First-principles data

With hybrid DFT (HSE06), we obtain for GaSr₂O₄ in I4/mmm, no. 139 (keeping the Sr₂AlO₄ lattice) a lowest Γ-point phonon frequency excluding acoustic modes (imaginary reported as negative) of 82.83 cm-1. Calculations on In₂Au₉Sr₃ in Immm, no. 71 with DFT (r2SCAN) yield a calculated E_gap with SO coupling of 0.00 eV. With hybrid DFT (HSE06), we obtain for Zn vacancy in ZnGa2SiAs4 in I-42m (remark: further charges may be stable) a (2+/2−) level relative to the valence band maximum of 0.13 eV and a (2+/2−) level's depth below the conduction band minimum of 1.55 eV. Calculations on CaLiP in P63/mmc with PET-OMat-S (machine-learned potential) yield an elastic constant C44 of 42.72 GPa, a ν_VRH of 0.180, a longitudinal sound velocity vl (polycrystalline) of 6.854 km s⁻¹, a transverse sound velocity vt of the polycrystalline aggregate of 4.282 km s⁻¹ and a θD from elastic constants of 523.4 K. Calculations on Bi₂Ti₃Zr₂ in C2/m, no. 12 with DFT (r2SCAN) yield a modulus of rigidity (G) of 49.3 GPa, an elastic modulus of 126 GPa, a transverse contraction ratio of 0.28, a mass density of 8.10 g/cc, a B of 92.7 GPa and a Ranganathan–Ostoja-Starzewski anisotropy index of 0.72. With DFT (r2SCAN), we obtain for IrHf₂B₂ in P4/mbm, no. 127 an electric field gradient Vzz at B of -0.40 ×10²¹ V/m². With DFT (r2SCAN), we obtain for Pt₉Ti₂Zr in P4/mmm, no. 123 an abs(CQ) for Ti of 0.757 MHz and a highest Ti NQR frequency of 0.162 MHz. With DFT (r2SCAN), we obtain for SrCa3Te2S2 in Cmmm (+1.5% biaxial strain in the (001) plane) a lowest Γ-point phonon frequency excluding acoustic modes (imaginary reported as negative) of -61.40 cm-1, an average electronic part of the relative permittivity of 5.121 and a n_avg (long-wavelength limit, mean over directions) of 2.263. Calculations on Ni3RhB2 in C2/m with DFT (r2SCAN) yield an E_form of -0.2 eV atom⁻¹. Calculations on electrons in AgMg2InSe4 in I-42m with r2SCAN+SOC yield a maximum power factor divided by relaxation time at room temperature of 1.7 ×10¹⁰ W/(m K² s), a maximum power factor divided by relaxation time at 600 K of 4.5 ×10¹⁰ W/(m K² s) and a maximum power factor divided by relaxation time at 900 K of 8.0 ×10¹⁰ W/(m K² s). Calculations on the (301) surface of SiC in Pnnm, no. 58 with DFT (r2SCAN) yield a surface formation energy of 2.7 J/m^2. Experiment gives SiC (phase not stated) a mean surface energy of 2.8 J/m² (ceramic). With hybrid DFT (HSE06), we obtain for the (100) surface of Ga₂In₃Sb₅ in I-4m2, no. 119 (9.0 Å thick) a calculated smallest valence-to-conduction band gap at the same k-point of 1.050 eV. With DFT (r2SCAN), we obtain for In₃Mg in Fmmm, no. 69 a DOS within ~0.4 eV of EF of 0.383 states/eV per atom. With r2SCAN with HSE06 band edges, we obtain for the Zr_La defect in PdLaSbO₆ in P312, no. 149 (remark: further charges may be stable) a zero-phonon line energy E_ZPL for capture of a hole by the defect with charge 0 of 2.46 eV, a lattice reorganization energy λ (h⁺ capture, initial q = 0) of 1.03 eV, an average vibrational quantum for hole capture by a center of charge 0 of 46 meV, a lower-bound Huang-Rhys factor for capture of a hole by the defect with charge 0 of 22.1, a classical activation energy for non-radiative capture of a hole by the defect with charge 0 of 0.50 eV and a luminescence peak if a centre of charge 0 captures a hole radiatively of 1.43 eV. With r2SCAN+rVV10, we obtain for the Mössbauer hyperfine parameters of 119Sn in Sn₂CaP₂ in R-3m, no. 166 a δ(Sn) relative to CaSnO₃ or SnO₂ of 2.72 mm/s, a tin quadrupole splitting Δ of 0.63 mm/s, an electric field gradient Vzz at Sn of -7.60 ×10²¹ V/m² and an asymmetry parameter of the electric field gradient at Sn of 0.00. Calculations on the Hᵢ defect in Au₂BaO₄ in I4₁/a, no. 88 with r2SCAN with HSE06 band edges (remark: further charges may be stable) yield a (1+/1−) level relative to the valence band maximum of 2.10 eV and a (1+/1−) level's depth below the conduction band minimum of 1.00 eV. With DFT (r2SCAN), we obtain for Ir₂CaGe₂ in P4/nmm, no. 129 a spectral width of the hyperbolic regime of 0.00 eV and a mean imaginary part of the interband dielectric function from 800 to 2500 nm of 37. With r2SCAN+U, we obtain for SrFe₂IrO₈ in P-1, no. 2 (remark: has imaginary modes; may be too low, without LO-TO splitting) a high-frequency edge of the phonon DOS of 894 cm-1. Calculations on Ru₂GaSr₆O₁₂ in C2/m, no. 12 with DFT (r2SCAN) yield a volume dependence of the magnetic moment, ∂ln m/∂ln V of 0.07 and a B of 130 GPa. With r2SCAN+rVV10 with HSE06 band edges, we obtain for the Nd_Cd defect in Cd₂Ge₂As₃P in C2, no. 5 (remark: 4f levels left out) a (1+/0) level relative to the valence band maximum of 0.81 eV and a (1+/0) level's depth below the conduction band minimum of 0.00 eV. Calculations on PbAuNi₂ in Fm-3m, no. 225 with hybrid DFT (HSE06) yield a DOS within ~0.2 eV of EF of 0.383 states/eV per atom and an avg. Fermi velocity vF of 9.241 10⁵ m/s. With DFT (r2SCAN), we obtain for Zn₃AuIr₂Zr₃ in P-62m, no. 189 a bulk resistivity times mean free path along the axis where the product is largest of 25.3 ×10⁻¹⁶ Ω m². With DFT (r2SCAN), we obtain for V₃Zr in P4/nmm, no. 129 an average volume per atom of 16 A^3/atom. With DFT (r2SCAN), we obtain for Zn₉Au₂Sr₃ in Immm, no. 71 a bulk resistivity times mean free path along the axis where the product is largest of 22.6 ×10⁻¹⁶ Ω m².